First-principles data

| compound | symmetry | theory | average interband contribution to Im(ε) in the 800–2500 nm range |
|---|---|---|---|
| Y8As3Te4Se | #166 | r²SCAN+rVV10 | 9.9 |
| CaBe2Ge2 | #129 | r²SCAN | 14 |
| Sc2C | P-3m1 | r²SCAN | 15 |
| Pt5Zn2Sn | #55 | r²SCAN | 50 |
| Nb5Mn3 | #123 | r²SCAN | 37 |
| Ba2Au3AlGe4 | #115 | r²SCAN | 26 |
| Pt5Cu6Au | #65 | r²SCAN | 34 |
| SrIn2As | Amm2 | r²SCAN+rVV10 | 26 |